Computed values

GGA-PBE run on CoIrSi₂ (space group P2₁, No. 4) finished: unit cell volume (Z = 2) = 98.40 Å³